Simulation summary

With HSE, we obtain for Zr6MnInBi (P-6) a calculated energy gap of 0.00 eV.

With r2SCAN+rVV10, we obtain for C13H9F2NO (P-1) a calculated energy gap of 3.31 eV.

Calculations on Sn substituting for Zr in ScHfZr2N (P2/m) (1 in 12) with r²SCAN yield a substitution energy of 1.08 eV.

Calculations on RaMnN2 (Cmce) with r²SCAN yield a DOS at the Fermi level (SOC included) of 0.28 per eV per atom.

With HSE06+D3, we obtain for IAtCl2 (P-1) (1.5 GPa) a calculated energy gap of 1.18 eV.

With r2SCAN+rVV10, we obtain for P4/mmm MnPt(101) on C2/c CaGa4O7(100) a closest atomic contact across the interface of 1.88 angstrom and an interfacial dipole of -0.28 eV.

With r2SCAN+rVV10, we obtain for BaIn2P2 (P21/c) a Bader volume averaged over Ba sites of 28.2 Å3, a Bader volume averaged over In sites of 23.0 Å3 and a Bader volume averaged over P sites of 31.5 Å3.

With LDA, we obtain for KTlCd2F4Cl2 (I4mm) (1 GPa) a calculated minimum vertical band gap of 3.236 eV.

With r2SCAN+rVV10, we obtain for Sr2AgSb (Fm-3m) an effective mass of electrons of 0.17 m_0.

With optB88-vdW, we obtain for TlBiTe2 (R-3m) an E_f of -0.30 eV/atom.

With LDA, we obtain for HgAlInSe4 (I-4) an E_f of -0.54 eV/atom.

Calculations on Cs2Mg2Au2Se3S (Cm) with r²SCAN (remark: doubtful) yield a reciprocal of the direction-averaged inverse hole effective mass of 0.550 m_0.